Simulation summary

Pb$_2$TaSnO$_6$ (Fm$\bar{3}$m)
functional: GGA-PBEsol
unit-cell volume: 542.8 Å³
number of formula units Z: 4
volume per atom: 13.57 Å³

fluorite-type ScH2 (Fm-3m)
functional: GGA-PBE
volume of the unit cell (12 atoms): 108.0 Å³
volume per atom: 8.996 Å³

Nb$_5$Ir (Cmmm)
functional: r²SCAN+SOC
unit cell volume (12 atoms): 206.7 Å³

TlSbSTe (Pmm2)
functional: LDA
unit-cell volume: 322.8 Å³
number of atoms in the cell: 12